Ag₂Bi₂Cs₃Rb (Pm) | DFT (PBEsol) | unit cell volume (8 atoms): 329.2 Å³ | volume per atom: 41.15 Å³
AlCaGaIr₂ (P4/nmm) | r2SCAN+rVV10 | cell volume: 176.6 Å³ | number of formula units Z: 2